Computed values

compound & symmetry & case & method & remark & result \\
\hline
YFeB & P4/nmm & at 4 GPa & r2SCAN & doubtful: it relaxed to a cell whose proportions differ from the given one's by over 8% & atomic volume 15.2 A^3/atom \\
Mg$_{2}$CrTaO$_{6}$ & P2$_{1}$/m & - & r2SCAN+U & - & K/G 1.78; longitudinal acoustic velocity 7.38 km/s; transverse sound velocity 4.18 km/s; average sound velocity 4.65 km/s; Debye temperature θ$_{D}$ 638 K; minimum phonon thermal conductivity 1.9 W/m·K \\
copper(III) oxide & R-3c & - & r2SCAN and PBEsol+U & - & wavenumber of the most intense infrared band 497 cm⁻¹; absolute infrared intensity of the most intense band 1676 km/mol; summed IR intensity ΣI_IR 3358 km/mol; highest polar longitudinal optical phonon frequency 529 cm⁻¹ \\
CoNiCu4 & P3m1 & (11-20) surface, 7.5 Å film & PBEsol & - & E$_{vac}$ − E$_{F}$ 4.53 eV \\
MgCd$_{4}$O$_{5}$ & I4/m & - & HSE06 & - & calculated electronic band gap 1.30 eV \\
Mn3Ni2Zn & C2/m & (310) surface & r2SCAN & - & E$_{vac}$ − E$_{F}$ 4.64 eV \\
(021) CuZnGaS$_{3}$ surface & C222$_{1}$ & - & r2SCAN & - & surface energy 0.64 J m-2 \\
Co$_{4}$Rh$_{3}$ & I4/mmm & - & r2SCAN & - & Co 3d contribution to N(E$_{F}$) in states per eV per Co atom 0.79; Rh 4d contribution to N(E$_{F}$) in states per eV per Rh atom 0.90 \\
RbAuI$_{2}$Br$_{2}$ & P2$_{1}$/c & - & r2SCAN+rVV10 & - & electron effective mass 2.60 m0 \\
Ti$_{5}$NbBi$_{2}$ & P-4m2 & - & r2SCAN & metallic, and in good metals electrons carry most of the heat & K/G 2.26; longitudinal acoustic velocity 4.71 km/s; transverse sound velocity 2.49 km/s; average sound velocity 2.78 km/s; Debye temperature θ$_{D}$ 311 K; minimum phonon thermal conductivity 0.76 W/m·K \\
Sr$_{2}$NaLaIr & P4/mmm & constrained to the Sr$_{2}$CaLaIr lattice & r2SCAN & - & mean density of states in a window of roughly ±0.2 eV centred on E$_{F}$ 0.583 states/eV per atom; Drude ħω_p (rms average over x, y and z) 2.912 eV; Drude plasma frequency for light polarized in the basal plane 2.910 eV; free-carrier plasma energy in the c direction 2.917 eV; direction-averaged ρλ 29.30 10⁻¹⁶ Ω m²; (ρλ)_ab 28.92 10⁻¹⁶ Ω m² \\
La$_{3}$ScGe$_{2}$ & Immm & - & r2SCAN & - & DOS at the Fermi level 0.73 per eV per atom \\
Y$_{3}$Zr$_{3}$NiTe$_{2}$ & P-62m & - & r2SCAN & - & lightness (L*) 72; colour parameter a* 8; CIELAB b* 0.00; C* (CIELAB color) 8 \\
Au$_{3}$SiBi & Pmn2$_{1}$ & - & HSE06 & - & calculated band-gap energy (incl. SOC) 0.00 eV \\
(001) Cu$_{2}$Al$_{2}$Te$_{3}$S surface & C2 & - & r2SCAN+rVV10 & - & surface energy 0.57 J m-2 \\
Ba2Zn2B6O13 & P-1 & - & r2SCAN & - & elastic stiffness constant C$_{11}$ 138 GPa; elastic stiffness constant C$_{12}$ 61.4 GPa; elastic stiffness constant C$_{13}$ 34.8 GPa; elastic stiffness constant C$_{22}$ 167 GPa; elastic stiffness constant C$_{23}$ 23.5 GPa; elastic stiffness constant C$_{33}$ 101 GPa \\
scheelite lanthanum niobate & - & lanthanum vacancy defect (Vac$_{\mathrm{La}}$) & r2SCAN with HSE06 band edges & further charges may be stable & (-2/-3) defect level above the top of the valence band 1.50 eV; (-2/-3) defect level below the bottom of the conduction band 4.27 eV \\
C$_{22}$H$_{18}$Cl$_{4}$O$_{4}$ & C2/m & - & r2SCAN+rVV10 shifted to the HSE06 gap & - & ε$_{inf}$ 6.64; long-wavelength refractive-index anisotropy 1.270; birefringence value (Δn) at λ = 589 nm 2.881; direct absorption edge (α = 1 μm⁻¹) 0.72 eV; calculated absorption threshold measured from the band-gap energy 0.01 eV; direct absorption edge (α = 10 μm⁻¹) 0.72 eV \\
B1 Co4 Pr1 & #191 & - & r2SCAN & - & ħω_p (intraband, unscreened) 3.10 eV; unscreened plasma energy (minimum over polarisation directions) 2.69 eV; lowest-energy plasmon 14.73 eV; plasmonic quality factor −ε$_{1}$/ε$_{2}$ at 633 nm 0.10; fraction of incident sunlight absorbed by an opaque specimen 39 %; daylight transmission at 10 nm thickness 21 % \\
(031) Ba$_{8}$Pt$_{5}$ surface & Amm2 & top layer Ba, then Ba and Pt & r2SCAN & - & E$_{vac}$ − E$_{F}$ 2.38 eV \\
D03 YMg$_{3}$ & Fm-3m & - & r2SCAN & - & real dielectric function ε$_{1}$(633 nm) -2.5; ε″(633 nm) 20 \\
RbBa$_{2}$SbO$_{5}$ & Immm & - & r2SCAN & - & Bader volume averaged over Rb sites 25.6 Å3; Bader volume averaged over Ba sites 24.4 Å3; Bader volume averaged over Sb sites 9.2 Å3; Bader volume averaged over O sites 15.3 Å3 \\
CoIn$_{2}$Cu & P4/mmm & - & r2SCAN & not the ground state & frequency of the lowest Γ-point optical mode (negative values denote imaginary frequencies) 98.82 cm⁻¹ \\
InGaBSb$_{3}$ & Imm2 & - & PBEsol & - & atomic volume 26.5 A^3/atom \\
Sr$_{4}$Hf$_{3}$TiO$_{12}$ & P-1 & - & r2SCAN & - & E_above_hull 12 meV atom⁻¹; atomisation energy per atom 6.84 eV atom⁻¹; density ρ 7.07 g/cm^3; formation energy with SOC -3.589 eV atom⁻¹ \\
IrPt$_{4}$ & R-3m & carbon interstitial (C$_{\mathrm{i}}$) & r2SCAN & - & interstitial carbon binding energy -1.67 eV; relaxation volume of one C interstitial 11.0 Å3; net spin moment change of the simulation cell after inserting one carbon atom 0.00 μ_B \\
A15 W3Si & Pm-3n & - & r2SCAN & - & unscreened plasma frequency 6.02 eV; rms Fermi velocity ⟨v_F²⟩^(1/2) 7.29 ×10⁵ m/s; resistivity–mean free path product (ρλ) 10.0 ×10⁻¹⁶ Ω m² \\
Pd4CuAl3 & P4/mmm & - & r2SCAN & - & bulk modulus K 171 GPa \\
ScCrC2 & Pmmn & - & r2SCAN & - & plasma frequency anisotropy ω$_{p}$,mid/ω$_{p}$,max along the principal axes 0.66; flat-surface solar absorptance 51 %; T$_{vis}$ (daylight, 10 nm thick film) 35 %; plasmonic quality factor −ε$_{1}$/ε$_{2}$ at 633 nm 0.00; R at 633 nm 47 %; 633 nm reflectivity contrast between light polarizations 11 points \\
Tl$_{4}$Nb$_{2}$S$_{11}$ & P-1 & - & r2SCAN+rVV10 & - & elastic stiffness constant C$_{44}$ 8.2 GPa; elastic stiffness constant C$_{55}$ 10.9 GPa; elastic stiffness constant C$_{66}$ 12.4 GPa; elastic stiffness constant C$_{14}$ -3.8 GPa; elastic stiffness constant C$_{15}$ 2.3 GPa; elastic stiffness constant C$_{16}$ -1.8 GPa \\
C$_{14}$H$_{6}$F$_{8}$Si & C2/c & - & r2SCAN + SOC & - & SOC-induced valence-band spin splitting 0.00 meV; linear-in-k valence-band spin-splitting parameter 0.00 eV Å; spin splitting of the conduction band 0.00 meV; k-linear conduction-band spin-splitting coefficient 0.00 eV Å \\
orthorhombic gadolinium manganite & - & - & PBE0 & - & magnetic moment 0.60 Bohr magnetons per atom \\